Simulation summary

Compound & Symmetry & Functional & Result \\
\hline
NaLaSn2O6 & I-42m & BLYP & volume of the conventional unit cell 282.8 Å³; number of atoms in the cell 20 \\
BaCd3O4 & Pm-3m & DFT-PBEsol & volume of the conventional unit cell (Z = 1) 120.5 Å³ \\
Heusler FeCo2Ge & Fm-3m & DFT (LDA) & volume of the conventional unit cell (16 atoms) 173.9 Å³ \\
Pd3Mg & R-3m & DFT-r2SCAN & volume of the conventional unit cell (hexagonal axes) 182.3 Å³; number of atoms in the cell 12 \\
KAlF4 & I-4m2 & DFT-PBE & volume of the conventional unit cell (Z = 2) 201.4 Å³; volume per atom 16.78 Å³ \\
Li5VO2F4 & C2/m & r2SCAN+U & volume of the conventional unit cell 400.8 Å³; number of formula units Z 4 \\
Cu6Ga2N & Fm-3m & PET-OMAD-S (machine-learned potential) & volume of the conventional unit cell (Z = 4) 426.0 Å³ \\
CoTa2O6 & C2/m & CHGNet 0.3.0 (machine-learned potential) & volume of the conventional unit cell 227.6 Å³; number of atoms in the cell 18 \\
Cd3InAlO6 & R3m & SevenNet-0 (machine-learned potential) & volume of the conventional unit cell (hexagonal axes) 480.8 Å³; number of formula units Z 3; volume per atom 14.57 Å³ \\
Nb3Ni3Ga2 & Cmcm & DFT-r2SCAN & volume of the conventional unit cell (Z = 4) 462.7 Å³; volume per atom 14.46 Å³ \\
Zn3MoN4 & P21 & WC & volume of the conventional unit cell (16 atoms) 197.8 Å³ \\
PbSnZnS3 & P3m1 & rev-vdW-DF2 & volume of the conventional unit cell (Z = 1) 137.7 Å³ \\
ScGa2YN4 & P-42m & PET-MAD-S 1.6 (machine-learned potential) & volume of the conventional unit cell 109.8 Å³; number of formula units Z 1 \\
Zr7N8 & P-1 & DFT-r2SCAN & volume of the conventional unit cell 189.8 Å³; number of atoms in the cell 15; volume per atom 12.65 Å³ \\
RbGeO6I & P312 & DFT-HSE06 & volume of the conventional unit cell (Z = 1) 141.5 Å³; volume per atom 15.72 Å³ \\
Cs2Pu2O7 & I4/mmm & DFT-r2SCAN & volume of the conventional unit cell (Z = 2) 421.3 Å³ \\